Simulation summary

With the study of a defect (r²SCAN, along one configuration coordinate), we obtain for a Co_Si center in monoclinic Cu2 S1 Si1 Te3 Zn1 in Cm a defect emission linewidth (FWHM) at T = 300 K of 0.14 eV.
With the study of a defect (r²SCAN+rVV10, along one configuration coordinate), we obtain for an As_S center in monoclinic Ag1 Ga1 S1 Te1 in Cc a defect emission linewidth (FWHM) at T = 300 K of 0.20 eV.
Calculations on Ni on Ga's site in beta-Ga2Se3 in Cc with the study of a defect (r²SCAN, along one configuration coordinate) yield a defect emission linewidth (FWHM) at T = 300 K of 0.29 eV and a defect electron-phonon coupling strength (Huang-Rhys S) of 13.9.
Calculations on a Nb_Te center in hexagonal Ba3 O9 Te2 in P63/mmc with the study of a defect (r²SCAN, along one configuration coordinate) yield a defect emission linewidth (FWHM) at T = 300 K of 0.73 eV and a defect electron-phonon coupling strength (Huang-Rhys S) of 25.2.
With the study of a defect (r²SCAN, along one configuration coordinate), we obtain for a Cr_P center in monoclinic La1 P7 in P21/c a defect emission linewidth (FWHM) at T = 300 K of 0.33 eV and a defect electron-phonon coupling strength (Huang-Rhys S) of 27.2.
Calculations on a Pd_Sb center in triclinic ordered Sb2Se2.25S0.75 in P-1 with the study of a defect (r²SCAN+rVV10, along one configuration coordinate) yield a defect emission linewidth (FWHM) at T = 300 K of 0.27 eV and a defect electron-phonon coupling strength (Huang-Rhys S) of 12.5.
With the study of a defect (r²SCAN+rVV10, along one configuration coordinate), we obtain for a Cu_Mg center in rhombohedral ordered MgTe0.5Se0.5 in R3m a defect emission linewidth (FWHM) at T = 300 K of 0.28 eV and a defect electron-phonon coupling strength (Huang-Rhys S) of 8.2.